DFT results

[CHGNet 0.3.0+D3(BJ) (machine-learned potential)] As2S3 (space group No. 62): unit-cell volume = 413.4 Å³, number of atoms in the cell = 20
[GGA-PBEsol] silver gallium telluride AgGaTe2 (space group No. 122): conventional cell volume = 477.2 Å³, number of atoms in the cell = 16, volume per atom = 29.83 Å³
[HSE] olivine-type Cd2GeO4 (space group No. 62): cell volume (Z = 4) = 386.7 Å³
[rVV10] In3TlH4S4 (space group No. 1): unit-cell volume (Z = 1) = 274.5 Å³
[WC] Mg-Zn-Y compound MgZnY (space group No. 189): conventional cell volume = 205.2 Å³, number of atoms in the cell = 9, volume per atom = 22.80 Å³
[GGA-PBE] TiSiO4 (space group P4122): unit cell volume = 498.6 Å³, number of atoms in the cell = 24
[r²SCAN] ZrTiPt2Sn2 (space group Pm): unit cell volume (24 atoms) = 497.0 Å³
[GGA-PBEsol] Nb4P4SeS3 (space group C2): cell volume V = 386.9 Å³, number of atoms in the cell = 24
[r2SCAN-L] Mg2Mo2C (space group P-3m1): unit-cell volume (Z = 1) = 78.85 Å³
[GGA-PBEsol] Ti-Al compound TiAl3 (space group No. 194): unit cell volume = 124.1 Å³, number of formula units Z = 2
[PBE+D3(BJ)] MoTiS2Se2 (space group No. 156): cell volume V (6 atoms) = 114.1 Å³
[r2SCAN+rVV10] In24CuSi11S36 (space group No. 1): volume of the unit cell (72 atoms) = 1791 Å³, volume per atom = 24.87 Å³
[r²SCAN] silver copper titanium sulfide AgCuTiS3 (space group No. 11): volume of the unit cell (Z = 2) = 219.4 Å³
[PBEsol+D3(BJ)-ATM] potassium yttrium scandium telluride K2YScTe4 (space group No. 10): unit cell volume = 249.7 Å³, number of formula units Z = 1
[MS-PBEl] IrRh2Al3 (space group P4/mmm): volume of the conventional unit cell (Z = 1) = 79.88 Å³
[GGA-PBEsol] SnAg2SiTe4 (space group No. 40): volume of the unit cell = 1030 Å³, number of atoms in the cell = 32
[r²SCAN] MnP-type MoAs: unit cell volume (Z = 4) = 130.1 Å³
[GGA-PBEsol] NbSb2O6 (space group No. 61): conventional cell volume = 490.2 Å³, number of atoms in the cell = 36
[LDA] PbIn2GeTe2 (space group No. 8): conventional cell volume = 397.7 Å³, number of formula units Z = 2
[r²SCAN] thorium manganese phosphide ThMn2P2 (space group No. 139): volume of the conventional unit cell = 171.0 Å³, number of formula units Z = 2
[SevenNet-0 (machine-learned potential)] Ga2PSb (space group No. 115): unit-cell volume = 99.02 Å³, number of atoms in the cell = 4
[GGA-PBE] SrAuBi (space group P63/mmc): unit-cell volume = 184.8 Å³, number of formula units Z = 2
[r²SCAN] yttrium manganese silicide YMn4Si2 (space group No. 65): unit cell volume = 218.0 Å³, number of formula units Z = 2
[GGA-PBEsol] Cu3AsTe4 (space group No. 6): cell volume = 208.1 Å³, number of atoms in the cell = 8